When SrPdZnGa2 (space group I-4m2) is calculated with r2SCAN meta-GGA, the unsigned quadrupole coupling constant (QCC) of Pd is 75.8 MHz, the highest Pd NQR frequency is 22.7 MHz, the main component V_zz of the EFG tensor at Ga is 2.46 ×10²¹ V/m², the asymmetry parameter η of the Ga EFG tensor is 0.18, the unsigned quadrupole coupling constant (QCC) of Ga is 10.2 MHz and the highest Ga NQR frequency is 5.11 MHz.
We ran r²SCAN+rVV10 on Na2SrThTe4 (space group P2/m, #10) and found that its unsigned quadrupole coupling constant (QCC) of Th is 1009 MHz and its highest Th NQR frequency is 291 MHz.
We ran r2SCAN meta-GGA on LaYRu2Ga2 (space group P-3m1) and found that its unsigned quadrupole coupling constant (QCC) of Ga is 57.4 MHz and its highest Ga NQR frequency is 28.7 MHz.
We ran r2SCAN meta-GGA on Sr2Pd6AlAs (space group R-3m) and found that its unsigned quadrupole coupling constant (QCC) of Al is 20.3 MHz, its highest Al NQR frequency is 6.09 MHz, its main component V_zz of the EFG tensor at As is 5.43 ×10²¹ V/m², its asymmetry parameter η of the As EFG tensor is 0.00, its unsigned quadrupole coupling constant (QCC) of As is 40.9 MHz and its highest As NQR frequency is 20.4 MHz.
When Ni2GaO2(BO3) (space group Pbam) is calculated with r²SCAN+U, the unsigned quadrupole coupling constant (QCC) of B is 2.64 MHz and the highest B NQR frequency is 1.32 MHz.
We ran r2SCAN meta-GGA on Hf2V3Cr (space group R-3m, #166) and found that its unsigned quadrupole coupling constant (QCC) of V is 1.69 MHz, its highest V NQR frequency is 0.357 MHz, its main component V_zz of the EFG tensor at Cr is 0.41 ×10²¹ V/m², its asymmetry parameter η of the Cr EFG tensor is 0.00, its unsigned quadrupole coupling constant (QCC) of Cr is 1.50 MHz and its highest Cr NQR frequency is 0.748 MHz.
We ran r²SCAN+rVV10 on K2Cu2PuTe4 (space group C2/m, #12) and found that its unsigned quadrupole coupling constant (QCC) of Cu is 5.95 MHz and its highest Cu NQR frequency is 3.31 MHz.
When beta-titanium tribromide is calculated with r²SCAN+U+rVV10, the unsigned quadrupole coupling constant (QCC) of Br is 119 MHz and the highest Br NQR frequency is 61.6 MHz.